CsErTe2 (space group R-3m) by MACE-MPA-0 (machine-learned potential) (remark: not the ground state) => unit cell volume (hexagonal axes) 476.9 Å³, number of formula units Z 3
ordered MoS0.5Se1.5 (space group P3m1) by PET-OMAD-S+D3(BJ) (machine-learned potential) => conventional cell volume 108.2 Å³, number of atoms in the cell 6
Zr3SiO8 (space group P2/m) by SevenNet-l3i5 (machine-learned potential) => cell volume V (Z = 1) 143.7 Å³
Ga8IrLa4Mg2Rh5 (space group Fmm2) by DFT-PBEsol => unit cell volume (Z = 4) 1528 Å³
O47Sb32Te (space group P1) by r2SCANh => unit cell volume 1462 Å³, number of atoms in the cell 80
Ba24O32RuThZr2 (space group P4/mmm) by r2SCANh => unit cell volume 1263 Å³, number of atoms in the cell 60
NiRuTaW (space group Pmmm) by AM05 => unit cell volume 56.17 Å³, number of formula units Z 1
In5PdRh4 (space group P4/mmm) by DFT-r2SCAN => unit cell volume 166.4 Å³, number of atoms in the cell 10